CaSWO6 in P3 by HSE => conventional cell volume (Z = 1) 123.8 Å³
AuAgFe4Y6 in I4/mmm by GGA-PBEsol => unit cell volume 476.1 Å³, number of formula units Z 2
Zn4S3Se in P3m1 by PET-OMAD-S (machine-learned potential) => unit-cell volume 159.9 Å³, number of atoms in the cell 8, volume per atom 19.98 Å³
B2AlNP2 in Imm2 by revPBE+D3(BJ) => unit-cell volume (12 atoms) 133.2 Å³
Td-tungsten ditelluride by revPBE+D3 => cell volume (12 atoms) 285.2 Å³
SbTaBi2Cl2 in P-6m2 by PBE+D3(BJ) => volume of the unit cell (6 atoms) 143.6 Å³, volume per atom 23.94 Å³
Al4Mn13Bi2Ge2O28 in C2/m by r2SCAN+U => unit-cell volume 1180 Å³, number of atoms in the cell 98
bcc rubidium by PW91 => unit-cell volume (2 atoms) 148.1 Å³
Bi4O4Se3 in Amm2 by r²SCAN => volume of the unit cell 436.5 Å³, number of formula units Z 2
ordered Mg0.5Zn0.5S in P-4m2 by SevenNet-l3i5 (machine-learned potential) => unit cell volume 86.61 Å³, number of atoms in the cell 4
Ag2Li2TiS4 in I-42m by WC => cell volume (18 atoms) 365.0 Å³, volume per atom 20.28 Å³
AlGaO3 in Cm by r²SCAN => unit cell volume (Z = 2) 131.9 Å³
Ca2NbN3 in C2/c by SevenNet-l3i5+D3(BJ) (machine-learned potential) => unit cell volume 741.6 Å³, number of formula units Z 8
BiRbO2 in C2/c by PET-OMAD-S (machine-learned potential) => unit cell volume (Z = 4) 335.8 Å³, volume per atom 20.98 Å³
PdSrSb in P63/mmc by GGA-PBEsol => volume of the unit cell 159.2 Å³, number of atoms in the cell 6
HfTaAl4 in F-43m by SCAN => volume of the conventional unit cell (Z = 4) 386.3 Å³, volume per atom 16.10 Å³
fcc silver by r2SCAN+rVV10 => unit-cell volume (4 atoms) 68.10 Å³
Al2Ti in Cmcm by PET-OMAD-S (machine-learned potential) => volume of the unit cell (12 atoms) 189.7 Å³, volume per atom 15.81 Å³
rocksalt silicon carbide in Fm-3m by GGA-PBE => unit cell volume 67.17 Å³, number of atoms in the cell 8, volume per atom 8.397 Å³
TiSnPb2O6 in P4/mmm by GGA-PBE => unit-cell volume (Z = 1) 132.2 Å³
PdPtGeSi in Pm by PET-OMat-S (machine-learned potential) => unit cell volume (8 atoms) 127.8 Å³, volume per atom 15.97 Å³
BaCO3 (barium carbonate) in Cmcm by r²SCAN => unit cell volume 284.0 Å³, number of formula units Z 4
BaNb2O11P2 in R32 by r²SCAN => volume of the conventional unit cell (hexagonal axes) 662.4 Å³, number of formula units Z 3, volume per atom 13.80 Å³
ZnMg4O5 in C2/m by r²SCAN => cell volume V 186.8 Å³, number of formula units Z 2
CrW3Si2C6 in P3m1 by r²SCAN => unit cell volume (12 atoms) 141.4 Å³
SrAlGeF in P4/nmm by r²SCAN => unit cell volume 158.5 Å³, number of atoms in the cell 8, volume per atom 19.81 Å³
rocksalt tin telluride in Fm-3m by PET-OMat-S (machine-learned potential) => cell volume V (Z = 4) 262.7 Å³
tetragonal diplatinum silicide by GGA-PBEsol => unit cell volume (6 atoms) 91.74 Å³
LuCsSiS4 in C2/m by HSEsol => conventional cell volume (28 atoms) 779.5 Å³
La2FePtO6 in C2/m by r²SCAN => volume of the unit cell 252.2 Å³, number of formula units Z 2
TiSi3O8 in Cmmm by rigid-ion Morse (force field) => unit cell volume 212.6 Å³, number of atoms in the cell 24, volume per atom 8.856 Å³
SnFeNd3 in Pm-3m by PET-OMat-S (machine-learned potential) => cell volume V (5 atoms) 141.4 Å³